Compound  Space group  Theory  Remark  Result
Ti12AlCd3P2  #174  PET-OMat-S (machine-learned potential)  -  unit-cell volume (Z = 1) 311.1 Å³
HfTi3S8  R-3m  DFT-r2SCAN  -  volume of the conventional unit cell (hexagonal axes, 36 atoms) 738.7 Å³; volume per atom 20.52 Å³
Cd2GeSiO6  #146  PBE+D3(BJ)  -  unit cell volume (hexagonal axes) 334.2 Å³; number of formula units Z 3; volume per atom 11.14 Å³
ordered Mg0.5Hg0.5SeO4  #12  DFT-r2SCAN  -  unit cell volume 336.0 Å³; number of atoms in the cell 24
KBeP3O9  #19  r2SCAN+rVV10  -  unit cell volume 755.4 Å³; number of formula units Z 4; volume per atom 13.49 Å³
CuInS2  #160  DFT-PBE  -  unit cell volume (hexagonal axes) 242.5 Å³; number of atoms in the cell 12
MnZn6CoN2  #139  DFT-r2SCAN  doubtful: the cell isn't fully relaxed  conventional cell volume 260.4 Å³; number of atoms in the cell 20
VHfTaO6  #102  DFT-r2SCAN  -  unit-cell volume 208.2 Å³; number of atoms in the cell 18
GdSnS  #129  DFT-HSE06  -  unit cell volume 171.5 Å³; number of atoms in the cell 6; volume per atom 28.59 Å³
Pt3Au7  #38  DFT-PBEsol  -  conventional cell volume 327.1 Å³; number of atoms in the cell 20
ordered Ta5Mo0.5W0.5  #12  DFT-r2SCAN  -  unit cell volume 422.5 Å³; number of atoms in the cell 24
Ge2SnC3  P3m1  DFT (LDA)  -  unit cell volume (6 atoms) 79.48 Å³
ScCu5Ga7  #44  DFT-r2SCAN  -  volume of the conventional unit cell 372.8 Å³; number of atoms in the cell 26; volume per atom 14.34 Å³
Tl4InBr3I2  #12  DFT-PBEsol  -  unit cell volume (20 atoms) 745.2 Å³; volume per atom 37.26 Å³
B2 AlRu  -  AM05  -  conventional cell volume (Z = 1) 26.46 Å³
CsTlHfF6  #149  DFT-PBEsol  -  unit cell volume (Z = 1) 213.1 Å³; volume per atom 23.68 Å³
Co6PdNi  #25  EAM (force field)  -  conventional cell volume 93.19 Å³; number of formula units Z 1
Gd12Mg3Al10Si6O48  R-3  DFT-r2SCAN  -  conventional cell volume (hexagonal axes) 2676 Å³; number of formula units Z 3; volume per atom 11.29 Å³
Ta2CrB2  #127  DFT-PBE  -  volume of the unit cell 114.2 Å³; number of formula units Z 2; volume per atom 11.42 Å³
Ba2AuBi  #225  r2SCAN+rVV10  -  volume of the conventional unit cell (16 atoms) 567.4 Å³
ordered InSb0.125P0.875  #216  DFT-r2SCAN  -  unit cell volume (64 atoms) 1718 Å³
BiAlRhO6  #163  DFT-r2SCAN  -  unit cell volume (18 atoms) 198.0 Å³
SnSO4  #5  r2SCAN+rVV10  -  unit cell volume (Z = 2) 173.0 Å³
TaNb2CrN2  P4/nmm  DFT-PBEsol  -  cell volume (12 atoms) 143.3 Å³